Computed values

| Compound | Symmetry | System | Theory | Remark | Result | measured |
|---|---|---|---|---|---|---|
| ordered Hg0.25Zn0.75Se | #31 | fluorine on the selenium site, Wyckoff 4b, (x, y, z) = (0.24, 0.66, 0.36) | r2SCAN+rVV10 with HSE06 band edges | - | transition level above valence band (+1/-1) 1.11 eV; transition level below conduction band (+1/-1) 0.58 eV | - |
| Mg4RhPd | #123 | - | r2SCAN | - | volume 17.4 Å³/atom | - |
| SrLaCuS3 | #62 | - | r2SCAN | - | elastic constant (C44) 40.4 GPa; elastic constant (C55) 43.6 GPa; elastic constant (C66) 32.9 GPa | - |
| ordered ZnS0.6Te0.4 | #5 | [010] axis strained uniaxially by +1.5% | HSE06 | - | lowest optical phonon at the zone centre (negative if imaginary) 75.14 cm⁻¹ | - |
| HfO2 | Pca21 | Ta on Hf's site next to Zr on Hf's site | HSE06 | - | binding energy (positive if they attract) (Fermi level at the host's own trapped hole's level) 0.01 eV; binding energy (positive if they attract) (Fermi level at mid-gap) 0.01 eV; binding energy (positive if they attract) (between neutral defects) 0.01 eV | - |
| BaCaCdPAs(100) | #36 | 8.7 Å slab | SCAN | - | surface electron affinity 2.76 eV | - |
| K2PuSbTe4 | #10 | - | r2SCAN+rVV10 | - | energy above hull 6 meV/atom; cohesive energy 3.32 eV/atom; density 5.51 g/cm³; formation energy with spin-orbit coupling -1.008 eV/atom | - |
| Zn2NiWO6 | #14 | - | r2SCAN+U | - | elastic constant (C44) 68.5 GPa; elastic constant (C55) 86.7 GPa; elastic constant (C66) 77.9 GPa; elastic constant (C15) 3.8 GPa; elastic constant (C25) 5.3 GPa; elastic constant (C35) -10.3 GPa | - |
| CaF2 | #225 | calcium divacancy | HSE06 | v_Ca–v_Ca(-4) may not be converged | binding energy (positive if they attract) (Fermi level at mid-gap) -2.21 eV; binding energy (positive if they attract) (Fermi level at the conduction band's bottom) -2.21 eV | - |
| Ca3HfNb3N8 | #166 | - | r2SCAN | - | unscreened plasma energy of free electrons 3.03 eV; least unscreened plasma energy over polarisations 2.72 eV; lowest plasmon 1.02 eV; width of clear window above plasmon 0.10 eV; sunlight absorbed by an opaque piece 68 %; daylight through a 10 nm film 54 % | - |
| Bi2Te | #164 | - | r2SCAN | - | formation energy -0.15 eV/atom | - |
| LaRh2Cu4 | #139 | - | r2SCAN | - | shear modulus 48.8 GPa; Young's modulus 132 GPa; Poisson ratio 0.35; density 9.35 g/cm³; hydrostatic bulk modulus 143 GPa; universal anisotropy index 0.56 | - |
| B–Y–Al–O–N glass (21.2 at.% B, 13.5 at.% Y, 7.6 at.% Al, 46.2 at.% O and 11.5 at.% N) | - | - | r2SCAN+rVV10 | a learned potential made the glass | harmonic heat capacity (500 K) 0.777 J/(g K); harmonic heat capacity (600 K) 0.825 J/(g K) | - |
| Mg3Zn4 | #176 | - | r2SCAN | - | resistivity times mean free path along worst axis 14.2 ×10⁻¹⁶ Ω m² | - |
| Ca2NiAu3Ga4 | #115 | - | MACE-MPA-0 (machine-learned potential) | - | lowest optical phonon at the zone centre (negative if imaginary) 13.28 cm⁻¹ | - |
| ordered ZnTe0.5Se0.5 | #156 | - | r2SCAN and r2SCAN+rVV10 | signs depend on the cell's orientation | ions' part of the Pockels coefficient (r33) -0.29 pm/V; ions' part of the Pockels coefficient (r13) -0.29 pm/V; ions' part of the Pockels coefficient (r51) -0.20 pm/V; ions' part of the Pockels coefficient (r22) -0.04 pm/V | - |
| PbSbO2F | P21/m | - | PBEsol | - | elastic Debye temperature 193.0 K | - |
| Sc4TiNi5 | #123 | - | r2SCAN | - | mass that the first step takes up as H2 0.69 % | - |
| Nd3Ti4O12 | #62 | - | HSE06 | 4f moments left out | sizes of the largest moments within atomic spheres (Ti) 0.32 μB | - |
| CuNi9O10 | P-1 | - | r2SCAN+U | - | elastic constant (C45) -7.2 GPa; elastic constant (C46) 10.2 GPa; elastic constant (C56) -9.9 GPa | - |
| Sn2PtSe6 | R-3 | sheet, 1 layer | LDA | - | cleavage energy 0.23 J/m2 | - |
| ordered CaMg0.5Zn2.5 | #63 | - | r2SCAN | - | reflectance (450 nm) 59 %; reflectance (550 nm) 70 %; reflectance (633 nm) 75 %; reflectance (650 nm) 76 % | - |
| InPuBr4 | #15 | - | r2SCAN+rVV10 | - | electron density of states mass 9.4 m_e; effective density of conduction states at 300 K 7.2e+20 per cm³; distance to the next conduction band of its spin 0.00 eV; distance to the conduction bottom of the other spin 1.68 eV; hole density of states mass 15 m_e; effective density of valence states at 300 K 1.4e+21 per cm³ | - |
| Ag2BiTeO6 | #148 | - | r2SCAN | - | magnetisation 0.062 T; spin polarisation at Fermi level -14 % | - |
| MnV(PO4)2F2 | #2 | - | r2SCAN+U | - | quadrupole coupling size (V) 3.93 MHz; highest NQR line (V) 0.826 MHz; field gradient Vzz (P) -2.73 ×10²¹ V/m²; field gradient's asymmetry (P) 0.71; field gradient Vzz (F) 9.39 ×10²¹ V/m²; field gradient's asymmetry (F) 0.25 | - |
| InSbS4 | #10 | antimony-121 Mössbauer spectra | r2SCAN+rVV10 | - | isomer shift against InSb (Sb) 2.64 mm/s; quadrupole coupling (Sb) 2.82 mm/s; field gradient Vzz (Sb) -6.42 ×10²¹ V/m²; field gradient's asymmetry (Sb) 0.15 | - |
| RhCu2Zn4 | Cmmm | - | r2SCAN | - | resistivity times mean free path along worst axis 14.6 ×10⁻¹⁶ Ω m² | - |
| PtSe | #84 | - | HSE06 | - | computed band gap 0.96 eV | - |
| TlLuTe2 | #166 | iron on the lutetium site, growth conditions most conducive to defect formation | r2SCAN+rVV10 with HSE06 band edges | further charges may be stable | formation energy with Fermi level in mid gap -0.03 eV | - |
| CPO2NF2 | #82 | - | r2SCAN+rVV10 | - | electron density of states mass 9.3 m_e; effective density of conduction states at 300 K 7.2e+20 per cm³; distance to the next conduction band 0.00 eV; hole mass 19 m_e; hole density of states mass 17 m_e; effective density of valence states at 300 K 1.8e+21 per cm³ | - |
| LiBO2 | #12 | - | r2SCAN | - | formation energy -2.33 eV/atom | LiBO2 (P21/c): formation enthalpy -246.7 kcal/mol, or -2.674 eV/atom (298 K) |
| Ca3Pd4Al2 | #12 | - | r2SCAN | - | colour CIELAB (L*) 81; colour CIELAB (a*) 2; colour CIELAB (b*) 12; colour CIELAB (C*) 12 | - |